Calculated properties

Within r2SCAN meta-GGA, FeGe2S5 (No. 20) is found to have a heat of formation of -0.41 eV/atom.
Within DFT (PBE), Cs4PbMnSe4 (No. 23) is found to have a heat of formation of -0.92 eV/atom.
Within PBE+D3(BJ), ZrSSe (No. 156) is found to have a heat of formation of -1.50 eV/atom.
Within r2SCAN meta-GGA, LaCoH6 (No. 166) is found to have a heat of formation of -0.37 eV/atom.
NaBeAs (No. 187) was studied in r2SCAN+rVV10, where its heat of formation equals -0.50 eV/atom.
TmLuAu2 (No. 225) was studied in DFT (PBE), where its heat of formation equals -0.88 eV/atom.
diamond cubic Si (No. 227) was studied in r2SCAN meta-GGA, where its heat of formation equals 0.00 eV/atom.
RbMg8Se8Br (No. 38) was studied in r2SCANh, where its heat of formation equals -1.54 eV/atom.
When TaOCl2 (phase not stated) is measured, the formation enthalpy is -188 kcal/mol (298 K). TaOCl2 (C2/m) was studied in HSE06 hybrid DFT, where its heat of formation equals -1.99 eV/atom.
Within r2SCANh, BaCuO2Br (No. 63) is found to have a heat of formation of -1.81 eV/atom.
RbBaFe2O6 (No. 8) was studied in r2SCAN+U, where its heat of formation equals -1.72 eV/atom.
Experimentally, ZrSi (phase not stated) has a formation enthalpy of -0.759 eV/atom (298 K). ZrSi (Fm-3m) was studied in r2SCAN meta-GGA, where its heat of formation equals -0.75 eV/atom.
Sr4P6ON12 (I-43m) was studied in r2SCAN meta-GGA, where its heat of formation equals -1.20 eV/atom.
Within r2SCAN meta-GGA, CaAl2Si2 (P-3m1) is found to have a heat of formation of -0.36 eV/atom.
BaPtBi (No. 198) was studied in DFT (PBEsol), where its heat of formation equals -0.69 eV/atom.
GaBS3 (No. 9) was studied in r2SCAN meta-GGA, where its heat of formation equals -0.57 eV/atom.
Within r2SCAN+rVV10, AgPb2InS4 (No. 10) is found to have a heat of formation of -0.54 eV/atom.
Within r2SCAN+U, Sm2FeMoO6 (P21/c) is found to have a heat of formation of -2.89 eV/atom.
Within r2SCAN+U, AgNiOsO4 (No. 10) is found to have a heat of formation of -0.94 eV/atom.
MoB4 (No. 194) was studied in r2SCAN meta-GGA, where its heat of formation equals -0.26 eV/atom.
CsNi3Se4 (No. 191) was studied in r2SCAN meta-GGA, where its heat of formation equals -0.58 eV/atom.
Ba2Cr3RuAs4 (No. 12) was studied in r2SCAN meta-GGA, where its heat of formation equals -0.72 eV/atom.
Ti2Co3Si (No. 166) was studied in r2SCAN meta-GGA, where its heat of formation equals -0.48 eV/atom.
Experimentally, ZnSO4 (Pnma) has a formation enthalpy of -982.8 kJ/mol (orthorhombic, 298 K). ZnSO4 (Pnma) was studied in r2SCAN meta-GGA, where its heat of formation equals -1.57 eV/atom.